DFT results

r2SCAN predicts that Lu₃Cu₄Ge₄ (space group Immm) has a volume of 17 Å³ per atom.
PBE gives Li2TaNbO6 (space group R-3) a mean electron mass of 0.62 electron masses.
r2SCAN gives SrCa₂N₂ (space group P3̄m1) a calculated band gap of 2.1 eV.
r2SCAN predicts that La2CoO3F3 (space group C2/c) has a largest altermagnetic splitting of 0.11 eV, a mean altermagnetic splitting of 0.013 eV and a lead of the best altermagnetic order over the best other of 0.0 meV per magnetic atom.
PBEsol predicts that half-Heusler YbNiSb (+1.2% biaxial strain in the (001) plane) has a density of states within about 0.2 eV of the Fermi level of 1.005 states/eV per atom, a mean Fermi velocity of 3.096 10⁵ m/s, an energy relative to the unstrained cell of 3.376 meV/atom and a mean in-plane stress, positive in tension of 2.183 GPa.
r2SCAN predicts that Ba₂PtAg (space group Pmn2₁) has a density of 7.42 g/cm³, an energy above competing phases of 36 meV/atom, a cohesive energy of 3.72 eV/atom and a states at Fermi level of 0.62 per eV per atom.
PET-OMAD-S (machine-learned potential) gives InAlSb₂ (space group P4̄m2) (-0.75% biaxial strain in the (001) plane) a volume of 31 Å³ per atom.
r2SCAN gives CdBiS₂Br (space group C2/m) a calculated widest gap near the Fermi level of 2.092 eV and a calculated gap between filled and empty levels of 2.092 eV.
PBEsol gives Ga4SbP3 (space group P-43m) a shear modulus (Hill average) of 45.20 GPa, a Young's modulus (Hill average) of 112.5 GPa, a highest zone-centre vibration of the computed cell of 335.4 cm⁻¹, an energy of mixing from GaSb and GaP in the F-43m structure of 60.42 meV/atom, a Poisson's ratio (Hill average) of 0.245 and a Vickers hardness (empirical estimate) of 6.825 GPa.
r2SCAN predicts that MgPdAl (space group P4/nmm) has a density of 5.01 g/cm³, an energy above competing phases of 89 meV/atom, a cohesive energy of 3.71 eV/atom and a states at Fermi level of 0.35 per eV per atom.
r2SCAN gives LuCo₂ (space group P6₃/mmc) a density of 10.97 g/cm³, an energy above competing phases of -21 meV/atom, a cohesive energy of 4.79 eV/atom and a states at Fermi level of 0.72 per eV per atom.
PBEsol gives HfNb₂N₃ (space group I4/mmm) a lowest optical phonon at the zone centre (negative if imaginary) of 110.0 cm⁻¹.
r2SCAN gives Ta₂VCo (space group Fm3̄m) a largest atomic moment of 1.32 μB, a magnetisation of 0.03 T and a size of the spin polarisation at Fermi level of 71 %.
r2SCAN gives VPoCl₆ (space group P3̄1m) a magnetisation μ0M in r2SCAN of 0.00 T.
r2SCAN gives Rb₃Au₄ (space group Ia3̄d) a net moment of 0.0 μB per atom.
In experiments on unstrained ZnSe (zincblende, F-43m), the bulk modulus is 62 GPa (ultrasonic). PBEsol gives cubic ZnSe (-2% biaxial strain in the (001) plane) a bulk modulus of 71 GPa.